[r2SCAN+U] cobalt gallate in Imma, orthorhombic, calculated at 600 K: lattice thermal conductivity (a) = 12 W/(m K), lattice thermal conductivity (b) = 12 W/(m K), lattice thermal conductivity (c) = 12 W/(m K)
[r2SCAN+U] LiVPO₄ in Cmcm, orthorhombic, calculated at 300 K: lattice thermal conductivity (a) = 16 W/(m K), lattice thermal conductivity (b) = 14 W/(m K), lattice thermal conductivity (c) = 16 W/(m K)
[r2SCAN] TiSn₂O₆ in P4₂/mnm, tetragonal, calculated at 600 K: lattice thermal conductivity (a) = 8.0 W/(m K), lattice thermal conductivity (b) = 8.0 W/(m K), lattice thermal conductivity (c) = 9.6 W/(m K)
[r2SCAN+U] MgVO₂ in Fd3̄m, cubic, calculated at 300 K: lattice thermal conductivity = 33 W/(m K), isotopically pure lattice thermal conductivity = 34 W/(m K), lattice thermal conductivity in 100 nm grains = 14 W/(m K), lattice thermal diffusivity = 10 mm²/s, isochoric heat capacity = 3.26 MJ/(m³ K), heat capacity weighted anharmonic linewidth percent of frequency = 0.56
[r2SCAN] Lu6WO12 in R-3, at 300 K: lattice thermal conductivity = 4.0 W/(m K), isotopically pure lattice thermal conductivity = 4.0 W/(m K), lattice thermal conductivity in 100 nm grains = 2.7 W/(m K), lattice thermal diffusivity = 1.6 mm²/s, isochoric heat capacity = 2.56 MJ/(m³ K), heat capacity weighted anharmonic linewidth percent of frequency = 2.5
[r2SCAN] CeCrS₃ in Pnma, orthorhombic, calculated at 600 K: lattice thermal conductivity = 2.3 W/(m K), isotopically pure lattice thermal conductivity = 2.3 W/(m K), lattice thermal conductivity in 100 nm grains = 1.9 W/(m K), lattice thermal diffusivity = 1.1 mm²/s, isochoric heat capacity = 2.08 MJ/(m³ K), heat capacity weighted anharmonic linewidth percent of frequency = 2.4
[r2SCAN+U] vanadium(II) oxide in Pmmn, orthorhombic, calculated at 300 K: lattice thermal conductivity (a) = 74 W/(m K), lattice thermal conductivity (b) = 59 W/(m K), lattice thermal conductivity (c) = 55 W/(m K)
[r2SCAN+rVV10] SrMgBiF in P4/nmm, tetragonal, calculated at 600 K: lattice thermal conductivity = 1.4 W/(m K), isotopically pure lattice thermal conductivity = 1.4 W/(m K), lattice thermal conductivity in 100 nm grains = 1.2 W/(m K), lattice thermal diffusivity = 0.81 mm²/s, isochoric heat capacity = 1.70 MJ/(m³ K), heat capacity weighted anharmonic linewidth percent of frequency = 5.8
[r2SCAN] La₃MgAlS₇ in P6₃, hexagonal, calculated at 300 K: lattice thermal conductivity (a) = 1.8 W/(m K), lattice thermal conductivity (b) = 1.8 W/(m K), lattice thermal conductivity (c) = 2.9 W/(m K)
[r2SCAN+U] Ba3CoRu2O9 in Cmcm, at 600 K: lattice thermal conductivity = 1.9 W/(m K), isotopically pure lattice thermal conductivity = 1.9 W/(m K), lattice thermal conductivity in 100 nm grains = 1.6 W/(m K), lattice thermal diffusivity = 0.65 mm²/s, isochoric heat capacity = 2.87 MJ/(m³ K), heat capacity weighted anharmonic linewidth percent of frequency = 4.6
[r2SCAN] Ba₃In₂O₆ in I4/mmm, tetragonal, calculated at 300 K: lattice thermal conductivity = 2.4 W/(m K), isotopically pure lattice thermal conductivity = 2.4 W/(m K), lattice thermal conductivity in 100 nm grains = 2.0 W/(m K), lattice thermal diffusivity = 1.2 mm²/s, isochoric heat capacity = 2.08 MJ/(m³ K), heat capacity weighted anharmonic linewidth percent of frequency = 5.3
[r2SCAN] Sr2GeAsN in P21/m, at 300 K: lattice thermal conductivity (a) = 2.3 W/(m K), lattice thermal conductivity (b) = 3.1 W/(m K), lattice thermal conductivity (c) = 2.2 W/(m K)
[r2SCAN] Gd2SCl4 in C2/c, at 300 K: lattice thermal conductivity (a) = 0.81 W/(m K), lattice thermal conductivity (b) = 0.92 W/(m K), lattice thermal conductivity (c) = 1.5 W/(m K)
[r2SCAN] praseodymium orthoniobate in C2/c, monoclinic, calculated at 300 K: lattice thermal conductivity = 3.6 W/(m K), isotopically pure lattice thermal conductivity = 3.6 W/(m K), lattice thermal conductivity in 100 nm grains = 3.0 W/(m K), lattice thermal diffusivity = 1.6 mm²/s, isochoric heat capacity = 2.33 MJ/(m³ K), heat capacity weighted anharmonic linewidth percent of frequency = 2.8
[r2SCAN+rVV10] ScPSe4 in C2/m, at 600 K: lattice thermal conductivity = 0.92 W/(m K), isotopically pure lattice thermal conductivity = 0.93 W/(m K), lattice thermal conductivity in 100 nm grains = 0.81 W/(m K), lattice thermal diffusivity = 0.59 mm²/s, isochoric heat capacity = 1.57 MJ/(m³ K), heat capacity weighted anharmonic linewidth percent of frequency = 3.8
[r2SCAN] RuAl₂ in I4/mmm, tetragonal, calculated at 600 K: lattice thermal conductivity = 11 W/(m K), isotopically pure lattice thermal conductivity = 11 W/(m K), lattice thermal conductivity in 100 nm grains = 8.7 W/(m K), lattice thermal diffusivity = 3.8 mm²/s, isochoric heat capacity = 2.90 MJ/(m³ K), heat capacity weighted anharmonic linewidth percent of frequency = 1.5